DFT (r2SCAN) run on As2 Mg1 O6 [P6₃/mcm], at T = 600 K finished: intragranular κ_lat along the a axis (grain size 100 nm) = 7.2 W m⁻¹ K⁻¹, κL ∥ b (within one 100 nm grain) = 7.2 W m⁻¹ K⁻¹, phonon thermal conductivity in the c direction inside one 100 nm grain = 4.0 W m⁻¹ K⁻¹
DFT (r2SCAN) run on La2ZrS5 [Pnma], at 600 K finished: intragranular κ_lat along the a axis (grain size 100 nm) = 0.82 W m⁻¹ K⁻¹, κL ∥ b (within one 100 nm grain) = 1.3 W m⁻¹ K⁻¹, phonon thermal conductivity in the c direction inside one 100 nm grain = 1.0 W m⁻¹ K⁻¹
r2SCAN+rVV10 run on Br1 Mn1 Sb1 Se2 [Pnma], at T = 300 K finished: intragranular κ_lat along the a axis (grain size 100 nm) = 0.72 W m⁻¹ K⁻¹, κL ∥ b (within one 100 nm grain) = 1.3 W m⁻¹ K⁻¹, phonon thermal conductivity in the c direction inside one 100 nm grain = 0.59 W m⁻¹ K⁻¹
DFT (r2SCAN) run on double perovskite Sr₂TbRuO₆, at T = 300 K finished: intragranular κ_lat along the a axis (grain size 100 nm) = 2.3 W m⁻¹ K⁻¹, κL ∥ b (within one 100 nm grain) = 2.3 W m⁻¹ K⁻¹, phonon thermal conductivity in the c direction inside one 100 nm grain = 2.3 W m⁻¹ K⁻¹
r2SCAN+U run on F3 K1 Mn1 O3 P1 [P2₁/c], at T = 300 K finished: intragranular κ_lat along the a axis (grain size 100 nm) = 1.5 W m⁻¹ K⁻¹, κL ∥ b (within one 100 nm grain) = 0.62 W m⁻¹ K⁻¹, phonon thermal conductivity in the c direction inside one 100 nm grain = 1.6 W m⁻¹ K⁻¹
DFT (r2SCAN) run on O6 Sr1 Te1 Ti1 [P3̄1c], at T = 600 K finished: intragranular κ_lat along the a axis (grain size 100 nm) = 3.0 W m⁻¹ K⁻¹, κL ∥ b (within one 100 nm grain) = 3.0 W m⁻¹ K⁻¹, phonon thermal conductivity in the c direction inside one 100 nm grain = 1.6 W m⁻¹ K⁻¹
DFT (r2SCAN) run on Cs1 H3 O6 P2 [P1̄], at T = 300 K finished: intragranular κ_lat along the a axis (grain size 100 nm) = 1.0 W m⁻¹ K⁻¹, κL ∥ b (within one 100 nm grain) = 1.3 W m⁻¹ K⁻¹, phonon thermal conductivity in the c direction inside one 100 nm grain = 0.64 W m⁻¹ K⁻¹
DFT (r2SCAN) run on LaBiSnO6 [P-31c], at 300 K finished: intragranular κ_lat along the a axis (grain size 100 nm) = 4.5 W m⁻¹ K⁻¹, κL ∥ b (within one 100 nm grain) = 4.5 W m⁻¹ K⁻¹, phonon thermal conductivity in the c direction inside one 100 nm grain = 3.6 W m⁻¹ K⁻¹
DFT (r2SCAN) run on B3 Ba5 F1 O9 [Pnma], at T = 300 K finished: intragranular κ_lat along the a axis (grain size 100 nm) = 0.85 W m⁻¹ K⁻¹, κL ∥ b (within one 100 nm grain) = 0.76 W m⁻¹ K⁻¹, phonon thermal conductivity in the c direction inside one 100 nm grain = 0.82 W m⁻¹ K⁻¹
r2SCAN+U run on B2 Co1 Cr1 O6 [R3̄], at T = 600 K finished: intragranular κ_lat along the a axis (grain size 100 nm) = 15 W m⁻¹ K⁻¹, κL ∥ b (within one 100 nm grain) = 15 W m⁻¹ K⁻¹, phonon thermal conductivity in the c direction inside one 100 nm grain = 13 W m⁻¹ K⁻¹
DFT (r2SCAN) run on In4 Mn1 S8 Sn1 [R3m], at T = 600 K (remark: metallic, and in good metals electrons carry most of the heat; the lattice part leaves out scattering by electrons, so may be too high) finished: intragranular κ_lat along the a axis (grain size 100 nm) = 0.98 W m⁻¹ K⁻¹, κL ∥ b (within one 100 nm grain) = 0.98 W m⁻¹ K⁻¹, phonon thermal conductivity in the c direction inside one 100 nm grain = 0.76 W m⁻¹ K⁻¹
DFT (r2SCAN) run on BaVS3 [Cc], at 600 K finished: intragranular κ_lat along the a axis (grain size 100 nm) = 0.43 W m⁻¹ K⁻¹, κL ∥ b (within one 100 nm grain) = 0.46 W m⁻¹ K⁻¹, phonon thermal conductivity in the c direction inside one 100 nm grain = 0.96 W m⁻¹ K⁻¹
r2SCAN+rVV10 run on Bi4 Mg1 Te7 [P3̄m1], at T = 300 K finished: intragranular κ_lat along the a axis (grain size 100 nm) = 1.4 W m⁻¹ K⁻¹, κL ∥ b (within one 100 nm grain) = 1.4 W m⁻¹ K⁻¹, phonon thermal conductivity in the c direction inside one 100 nm grain = 0.28 W m⁻¹ K⁻¹
r2SCAN+rVV10 run on Al3 As1 Te3 [Cm], at T = 300 K finished: intragranular κ_lat along the a axis (grain size 100 nm) = 3.1 W m⁻¹ K⁻¹, κL ∥ b (within one 100 nm grain) = 8.0 W m⁻¹ K⁻¹, phonon thermal conductivity in the c direction inside one 100 nm grain = 3.5 W m⁻¹ K⁻¹
DFT (r2SCAN) run on Ca1 Ge1 O5 Si1 [C2/c], at T = 600 K finished: intragranular κ_lat along the a axis (grain size 100 nm) = 3.0 W m⁻¹ K⁻¹, κL ∥ b (within one 100 nm grain) = 3.5 W m⁻¹ K⁻¹, phonon thermal conductivity in the c direction inside one 100 nm grain = 3.0 W m⁻¹ K⁻¹
DFT (r2SCAN) run on Ba1 Ga4 O7 [Pmn2₁], at T = 300 K finished: intragranular κ_lat along the a axis (grain size 100 nm) = 1.1 W m⁻¹ K⁻¹, κL ∥ b (within one 100 nm grain) = 1.3 W m⁻¹ K⁻¹, phonon thermal conductivity in the c direction inside one 100 nm grain = 1.5 W m⁻¹ K⁻¹